First-principles data

- hexagonal Gd2O3 (P-3m1): r2SCAN meta-GGA vibrational entropy at 50 K 11.0 J/(mol K), vibrational entropy at 100 K 36.0 J/(mol K), vibrational entropy at 200 K 84.0 J/(mol K), vibrational entropy at 298 K 122.5 J/(mol K), vibrational entropy at 600 K 201.0 J/(mol K), vibrational entropy at 1000 K 263.0 J/(mol K) [lab value: Gd2O3 (Ia-3): standard entropy = 36 cal/(mol K)]
- orthorhombic Sm2SiO4Te (Pbcm): r2SCAN meta-GGA vibrational entropy at 50 K 19.2 J/(mol K), vibrational entropy at 100 K 59.2 J/(mol K), vibrational entropy at 200 K 131.2 J/(mol K), vibrational entropy at 298 K 187.2 J/(mol K), vibrational entropy at 600 K 306.4 J/(mol K), vibrational entropy at 1000 K 402.4 J/(mol K)